First-principles data

PBEsol predicts that Mg4SSeTe2 (Amm2, No. 38) has a lowest ω_opt(Γ) (< 0 if imaginary) of 36.94 cm^-1, an average electronic part of the relative permittivity of 5.159 and a n_avg (long-wavelength limit, mean over directions) of 2.271.